r²SCANh run on TlFeC₂O₆ (R-3) finished: maximum local moment m_max = 4.05 μB, saturation magnetic polarisation Js = 0.00 T, energy change from FM to the most stable non-FM ordering = -19 meV per magnetic atom
GGA-PBEsol run on ordered Sn₀.₅Si₀.₅O₂ (I4₁md) finished: CBM effective mass = 0.28 m_e